## Cs2GeP2 (space group Ibam)
LDA results
cell volume: 635.7 Å³
number of formula units Z: 4

## cadmium chloride CdCl2 (space group No. 166)
LDA results
cell volume (hexagonal axes): 210.9 Å³
number of formula units Z: 3

## CsCl-type RuAl
PBEsol results
cell volume (Z = 1): 26.36 Å³

## Ta-Pt-Ga compound TaPtGa (space group No. 194)
PET-OMat-S (machine-learned potential) results
cell volume: 96.09 Å³
number of atoms in the cell: 6
volume per atom: 16.01 Å³

## antiperovskite Ca3AuN
PBEsol results
cell volume (Z = 1): 108.3 Å³
volume per atom: 21.66 Å³

## SmCrTeO6 (space group No. 163)
r²SCAN+U results
cell volume (18 atoms): 229.3 Å³

## lanthanum gallium telluride La2GaTe (space group No. 166)
AM05 results
cell volume (hexagonal axes, 12 atoms): 379.6 Å³

## titanium gold indium carbide Ti4AuInC2 (space group No. 187)
BEEF-vdW results
cell volume (8 atoms): 117.8 Å³
volume per atom: 14.72 Å³

## Sr2CaSc2O6 (space group I4/mmm)
r2SCAN results
cell volume (Z = 2): 316.6 Å³

## indium gallium aluminum nitride In2GaAl2N5 (space group No. 160)
PBEsol results
cell volume (hexagonal axes, 30 atoms): 377.5 Å³

## InGa3AsBi3 (space group No. 38)
PBEsol results
cell volume: 492.3 Å³
number of formula units Z: 2

## Nb3Ge5As (space group C2)
LDA results
cell volume (18 atoms): 284.9 Å³

## RhPt (space group P4/nmm)
HSE12 results
cell volume: 57.06 Å³
number of formula units Z: 2

## Ta-Nb-Mo compound TaNb3Mo4 (space group No. 25)
HSEsol results
cell volume: 132.0 Å³
number of atoms in the cell: 8

## Zn5Se3Te2 (space group No. 44)
PBEsol results
cell volume (20 atoms): 489.6 Å³

## cesium lutetium cadmium telluride CsLuCdTe3 (space group No. 63)
PBEsol results
cell volume (24 atoms): 853.8 Å³

## WPt6Ga (space group P4/mmm)
PET-OMat-S (machine-learned potential) results
cell volume (Z = 1): 124.3 Å³

## RbIF2 (space group P63/mmc)
HSE06 results
cell volume (8 atoms): 239.1 Å³
volume per atom: 29.89 Å³

## hcp Hf (space group No. 194)
PBE results
cell volume (2 atoms): 44.89 Å³

## cadmium mercury selenide Cd5Hg2Se7 (space group No. 160)
r2SCAN results
cell volume (hexagonal axes, Z = 3): 1224 Å³
volume per atom: 29.13 Å³

## strontium hafnium oxide SrHfO3 (space group No. 160)
vdW-DF-cx+U results
remark: doubtful
cell volume (hexagonal axes): 207.4 Å³
number of formula units Z: 3

## copper hafnium telluride Cu2HfTe3 (space group No. 11)
PET-OMat-S (machine-learned potential) results
cell volume: 306.3 Å³
number of atoms in the cell: 12

## 4H-CdI2 (space group P63mc)
LDA results
cell volume: 202.2 Å³
number of atoms in the cell: 6
volume per atom: 33.71 Å³

## In2Ga2SeTe3 (space group No. 42)
r2SCAN results
cell volume: 965.8 Å³
number of formula units Z: 4